DFT results

H4AsF (space group P63mc) | PET-OMAD-S (machine-learned potential) | conventional cell volume 305.7 Å³ | number of formula units Z 2
SnSi5 (space group I-4m2, tetragonal) | GFN1-xTB (tight binding) | conventional cell volume (Z = 2) 280.7 Å³
BiAg3Te4 (space group I-42m, tetragonal) | TM | conventional cell volume (Z = 2) 526.9 Å³
InCuPb2O3S (space group P4/nmm, tetragonal) | SG4 | conventional cell volume 255.2 Å³ | number of atoms in the cell 16
K2TeBr3I3 (space group R3m) | PBEsol | conventional cell volume (hexagonal axes) 1039 Å³ | number of formula units Z 3
Bi3Sn2Ti9K (space group C2/m, monoclinic) | r²SCAN+rVV10 | conventional cell volume (60 atoms) 1291 Å³
Zr3Te2Se (space group R32) | PBEsol | conventional cell volume (hexagonal axes) 396.9 Å³ | number of formula units Z 3
VTa (space group P4/nmm) | MACE-MPA-0 (machine-learned potential) | conventional cell volume 63.42 Å³ | number of atoms in the cell 4